Computed values

Task: estimate the r²SCAN result for U2Ir2In (P4/mbm).
Answer: ΔE_hull 0.0 meV per atom, E_coh per atom 6.14 eV/atom, density of states at the Fermi level 1.00 per eV per atom, Sommerfeld parameter γ from the bare DOS at E_F 11.75 mJ/(mol K²), mass per unit volume 15.3 g/cm³ and energy of formation including the spin-orbit interaction -0.655 eV/atom

Task: estimate the r²SCAN result for Zr5Ir2In4 (Pbam).
Answer: ΔE_hull 0.0 meV per atom, E_coh per atom 5.43 eV/atom, density of states at the Fermi level 0.25 per eV per atom, Sommerfeld parameter γ from the bare DOS at E_F 6.5 mJ/(mol K²), mass per unit volume 9.46 g/cm³ and energy of formation including the spin-orbit interaction -0.677 eV/atom

Q: What does r²SCAN, harmonic give for Mn3Co4Sn (I4/mmm)?
A: The phonon entropy at 298 K calculated with r2SCAN is 210.4 J/(mol K), the highest optical phonon frequency at the Gamma point calculated with r2SCAN without LO/TO splitting is 295 1/cm, the r2SCAN imaginary soft-mode frequency (most negative value, 0 if none) is 0 1/cm, the lowest zone-center optical phonon frequency from r2SCAN (imaginary modes shown as negative) is 159 1/cm, the average phonon frequency ⟨ω⟩ calculated with r2SCAN is 214 1/cm and the zero-point energy (r2SCAN) is 39.8 meV per atom.

Task: estimate the r²SCAN result for CaFe2AsP (I4mm).
Answer: ΔE_hull 47 meV per atom, E_coh per atom 4.20 eV/atom, density of states at the Fermi level 0.14 per eV per atom, Sommerfeld parameter γ from the bare DOS at E_F 1.65 mJ/(mol K²) and mass per unit volume 4.93 g/cm³

Q: What does r²SCAN give for Fe2Sn3 (P-4c2, no. 116)?
A: The ΔE_hull is 273 meV per atom, the E_coh per atom is 3.55 eV/atom, the density of states at the Fermi level is 0.09 per eV per atom, the Sommerfeld parameter γ from the bare DOS at E_F is 1.05 mJ/(mol K²), the mass per unit volume is 8.16 g/cm³ and the energy of formation including the spin-orbit interaction is 0.275 eV/atom.

Task: estimate the r²SCAN result for V2Ni3Ga (Cmmm, no. 65).
Answer: ΔE_hull 69 meV per atom, E_coh per atom 4.57 eV/atom, density of states at the Fermi level 0.62 per eV per atom, Sommerfeld parameter γ from the bare DOS at E_F 8.82 mJ/(mol K²) and mass per unit volume 7.95 g/cm³

Task: estimate the r²SCAN result for TiNbGa (P6_3/mmc, no. 194).
Answer: ΔE_hull 0.0 meV per atom, E_coh per atom 5.12 eV/atom, density of states at the Fermi level 0.40 per eV per atom, Sommerfeld parameter γ from the bare DOS at E_F 2.82 mJ/(mol K²) and mass per unit volume 7.17 g/cm³

Q: What does r²SCAN+rVV10 give for CsK2Ag2Cl7 (I4/mmm, no. 139)?
A: The ΔE_hull is 11 meV per atom, the E_coh per atom is 3.02 eV/atom, the density of states at the Fermi level is 0.19 per eV per atom, the Sommerfeld parameter γ from the bare DOS at E_F is 5.3 mJ/(mol K²) and the mass per unit volume is 3.43 g/cm³.

Q: What does r²SCAN give for KLuP2O7 (P2_1/c, no. 14)?
A: The C_V,m at 50 K is 47 J/(mol K), the C_V,m at 100 K is 94 J/(mol K), the C_V,m at 200 K is 150 J/(mol K), the C_V,m at 298 K is 185 J/(mol K), the C_V,m at 600 K is 239 J/(mol K) and the C_V,m at 1000 K is 260 J/(mol K).

Task: estimate the PBEsol+DMFT result for Ni3S (C2/m, no. 12) (at 15 GPa).
Answer: Sommerfeld coefficient 13.144 mJ/(mol K²)

Q: What does r²SCAN give for Mn3Pd12Al (P4/mmm)?
A: The ΔE_hull is 16 meV per atom, the E_coh per atom is 4.33 eV/atom, the density of states at the Fermi level is 0.86 per eV per atom, the Sommerfeld parameter γ from the bare DOS at E_F is 32.3 mJ/(mol K²) and the mass per unit volume is 10.33 g/cm³.

Task: estimate the r²SCAN+rVV10 result for Ga3AsTeSe2 (Cm, no. 8).
Answer: vibrational entropy at 50 K 37.1 J/(mol K), vibrational entropy at 100 K 98.0 J/(mol K), vibrational entropy at 200 K 192.5 J/(mol K), vibrational entropy at 298 K 256.9 J/(mol K), vibrational entropy at 600 K 375.2 J/(mol K) and vibrational entropy at 1000 K 463.4 J/(mol K)

Task: estimate the PBEsol+DMFT result for Nb3MoCo2 (Fmm2, no. 42).
Answer: Sommerfeld coefficient 14.028 mJ/(mol K²)

Q: What does PBEsol+DMFT give for VFe (Pm-3m, no. 221)?
A: The Sommerfeld coefficient is 31.76 mJ/(mol K²).

Task: estimate the r²SCAN result for SrMg2Au2 (I4/mmm, no. 139).
Answer: ΔE_hull 0.0 meV per atom, E_coh per atom 3.08 eV/atom, density of states at the Fermi level 0.51 per eV per atom, Sommerfeld parameter γ from the bare DOS at E_F 6.05 mJ/(mol K²), mass per unit volume 7.45 g/cm³ and energy of formation including the spin-orbit interaction -0.681 eV/atom

Q: What does r²SCAN give for GdAu (Cmcm)?
A: The ΔE_hull is 0.0 meV per atom, the E_coh per atom is 4.61 eV/atom, the density of states at the Fermi level is 0.62 per eV per atom, the Sommerfeld parameter γ from the bare DOS at E_F is 2.92 mJ/(mol K²), the mass per unit volume is 12.02 g/cm³ and the energy of formation including the spin-orbit interaction is -0.917 eV/atom.